Simulation summary

We ran r2SCAN on YTa<sub>3</sub>C<sub>4</sub> (space group Cmmm) and found that its interband ε2 (0.5 eV) is 61, its interband ε2 (0.75 eV) is 24, its interband ε2 (1 eV) is 13, its interband ε2 (1.25 eV) is 9.1, its interband ε2 (1.5 eV) is 7.3 and its interband ε2 (2 eV) is 6.7.
When SiO<sub>2</sub>–La<sub>2</sub>O<sub>3</sub>–ZrO<sub>2</sub> glass (57.1 mol% SiO<sub>2</sub>, 14.3 mol% La<sub>2</sub>O<sub>3</sub>, 28.6 mol% ZrO<sub>2</sub>) is calculated with r²SCAN+rVV10 (remark: a learned potential made the glass), the mean Born charge (La) is 4.08 e, the mean Born charge (O) is -2.08 e, the mean Born charge (Si) is 3.38 e and the mean Born charge (Zr) is 4.78 e.
We ran MS1 on MgCd<sub>2</sub>Sn (space group P4/mmm) and found that its density of states within about 0.2 eV of the Fermi level is 0.387 states/eV per atom.
When Ba<sub>3</sub>SrP<sub>2</sub>N<sub>6</sub> (space group P-3m1) is calculated with r²SCAN+SOC, the r2SCAN gap with the coupling is 0.98 eV.
When the H interstitial (H<sub>i</sub>) in BaGeOF<sub>4</sub> (space group Pbcm) is calculated with r²SCAN with HSE06 band edges, the unpaired electrons (charge +1) is 0.00, the unpaired electrons (charge 0) is 1 and the unpaired electrons (charge -1) is 0.00.
We ran r2SCAN on NiAs-type titanium(II) sulfide (absolute temperature 600 K) (remark: metallic, and in good metals electrons carry most of the heat; by r2SCAN, their part is 14 W/(m K) at 300 K; the lattice part leaves out scattering by electrons, so may be too high) and found that its lattice thermal conductivity within one 100 nm grain (a) is 6.7 W/(m K), its lattice thermal conductivity within one 100 nm grain (b) is 6.7 W/(m K) and its lattice thermal conductivity within one 100 nm grain (c) is 12 W/(m K).
When vacancy-ordered double perovskite potassium hexabromopalladate(IV) is calculated with HSE06, the calculated least direct gap is 1.22 eV and the calculated band gap with spin-orbit coupling is 1.12 eV.
We ran BEEF-vdW on KGaTe<sub>2</sub> (space group I-42d) and found that its lowest optical phonon at the zone centre (negative if imaginary) is 27.97 cm⁻¹.
We ran r²SCAN+rVV10 on Rb3CeSb2Te6 (space group C2/m) and found that its field gradient Vzz (Sb) is -1.83 ×10²¹ V/m², its field gradient's asymmetry (Sb) is 0.02, its quadrupole coupling size (Sb) is 24.1 MHz and its highest NQR line (Sb) is 7.22 MHz.
When Sr3Cu2RuO9 (space group P-3m1) is calculated with r²SCAN+U, the electrons per atom (filled shells, Cu 3d) is 8.9, the band centre from the Fermi level (filled shells, Cu 3d) is -5.01 eV, the electrons per atom (filled shells, Ru 4d) is 5.4, the band centre from the Fermi level (filled shells, Ru 4d) is -5.02 eV, the electrons per atom (filled shells, O 2p) is 5.0 and the band centre from the Fermi level (filled shells, O 2p) is -2.72 eV.
When the (101) surface of TiRuGe (space group Ima2) (TiGe<sub>2</sub>-terminated, with Ti beneath) is calculated with r2SCAN, the work function is 4.43 eV.
When La2AgSb (space group P4/mmm) is calculated with r²SCAN+rVV10, the unscreened plasma energy of free electrons is 3.40 eV, the least unscreened plasma energy over polarisations is 3.20 eV, the lowest plasmon is 12.09 eV, the sunlight absorbed by an opaque piece is 49 %, the daylight through a 10 nm film is 35 % and the width of hyperbolic range is 0.00 eV.
We ran AM05 on ZrMnZn<sub>3</sub>Hg (space group R3m) (+0.8% uniaxial deformation along [0001]) and found that its density of states within about 0.2 eV of the Fermi level is 0.489 states/eV per atom, its spin polarisation near the Fermi level is -32.41 % and its largest spin moment on one atom is 2.470 μB.
We ran r²SCAN shifted to the HSE06 gap+SOC on Rb<sub>3</sub>CeAc<sub>3</sub>O<sub>8</sub> (space group R-3m) and found that its refractive index at 589 nm (across c) is 1.86 and its refractive index at 589 nm (along c) is 1.74.
We ran r²SCAN+U on MgFe(CO3)2 (space group P-1) and found that its vibrational free energy (50 K) is 108 meV/atom, its vibrational free energy (100 K) is 107 meV/atom, its vibrational free energy (200 K) is 101 meV/atom, its vibrational free energy (298 K) is 89 meV/atom, its vibrational free energy (600 K) is 23 meV/atom and its vibrational free energy (1000 K) is -112 meV/atom.
We ran r2SCAN on HfAl<sub>2</sub>Mn<sub>3</sub> (space group P4/mmm) (applied [100]–[001] shear of +3.6%) and found that its magnetic moment is 1.53 μB/atom.